{"compound": "Ca3Cd2Ga", "space_group": "P-3m1", "method": "r2SCAN", "states at the Fermi level per eV per atom of its element (Ca 3d)": 0.50, "states at the Fermi level per eV per atom of its element (Cd 4d)": 0.006, "states at the Fermi level per eV per atom of its element (Ga 4s)": 0.030, "states at the Fermi level per eV per atom of its element (Ga 4p)": 0.39}
{"compound": "tetragonal ZrCo4Zn8", "space_group": "I4/mmm, no. 139", "method": "r2SCAN", "states at the Fermi level per eV per atom of its element (Zr 4d)": 1.49, "states at the Fermi level per eV per atom of its element (Co 3d)": 0.65, "states at the Fermi level per eV per atom of its element (Zn 3d)": 0.013}
{"compound": "monoclinic Zr2FeSb", "space_group": "P21/m, no. 11", "method": "r2SCAN", "states at the Fermi level per eV per atom of its element (Zr 4d)": 0.76, "states at the Fermi level per eV per atom of its element (Fe 3d)": 0.66, "states at the Fermi level per eV per atom of its element (Sb 5s)": 0.015, "states at the Fermi level per eV per atom of its element (Sb 5p)": 0.15}
{"compound": "tetragonal NiIrO4", "space_group": "I41md, no. 109", "method": "r2SCAN+U", "states at the Fermi level per eV per atom of its element (Ni 3d)": 0.21, "states at the Fermi level per eV per atom of its element (Ir 5d)": 0.78, "states at the Fermi level per eV per atom of its element (O 2p)": 0.29}
{"compound": "hexagonal Hf6NiP2", "space_group": "P-62m, no. 189", "method": "r2SCAN", "states at the Fermi level per eV per atom of its element (Hf 5d)": 0.77, "states at the Fermi level per eV per atom of its element (Ni 3d)": 0.41, "states at the Fermi level per eV per atom of its element (P 3p)": 0.079}
{"compound": "orthorhombic CaGaP", "space_group": "Pnma, no. 62", "method": "r2SCAN", "states at the Fermi level per eV per atom of its element (Ca 3d)": 0.038, "states at the Fermi level per eV per atom of its element (Ga 4s)": 0.011, "states at the Fermi level per eV per atom of its element (Ga 4p)": 0.059, "states at the Fermi level per eV per atom of its element (P 3p)": 0.024}
{"compound": "Ba2Eu2Sb2O", "space_group": "I4/mmm", "method": "r2SCAN+rVV10", "states at the Fermi level per eV per atom of its element (Ba 5d)": 0.030, "states at the Fermi level per eV per atom of its element (Eu 5d)": 0.026, "states at the Fermi level per eV per atom of its element (Eu 4f)": 0.27, "states at the Fermi level per eV per atom of its element (Sb 5s)": 0.00, "states at the Fermi level per eV per atom of its element (Sb 5p)": 0.005, "states at the Fermi level per eV per atom of its element (O 2p)": 0.010}
{"compound": "tetragonal Rh2NiGa", "space_group": "P4/mmm, no. 123", "method": "r2SCAN", "states at the Fermi level per eV per atom of its element (Rh 4d)": 0.41, "states at the Fermi level per eV per atom of its element (Ni 3d)": 0.93, "states at the Fermi level per eV per atom of its element (Ga 4s)": 0.039, "states at the Fermi level per eV per atom of its element (Ga 4p)": 0.073}